Mn₃Co₄Pb [P4/mmm] was studied in SOGGA (remark: another spin order may be lower), where its total spin moment equals 13.01 μB/formula unit.
Ta2WCN2 [Pm] was studied in r2SCAN, where its total magnetic moment per formula unit equals 0.00 μB.
Cs₂SrMnI₂Br₄ [I4/mmm] was studied in M06-SX (remark: another spin order may be lower), where its magnetic moment equals 5.0 μB/formula unit.
Within r2SCAN, Ba₅Ga₄ [C2/m] is found to have a net moment per formula unit of 0.65 μB.
ErCu₄Cd [F4̄3m] was studied in PBE (remark: 4f moments left out), where its magnetic moment per formula unit equals 0.00 μB.
Within r2SCAN+rVV10, Sr(N₃)₂ [C2/m] is found to have a magnetic moment per formula unit of 0.00 μB.
Within HSE06, BaCu7HgIn7O16 [C2/m] is found to have a total spin moment of 0.00 μB per formula unit.
Within r2SCAN+rVV10, MgTe [F-43m] is found to have a total spin moment per formula unit of 0.00 μB.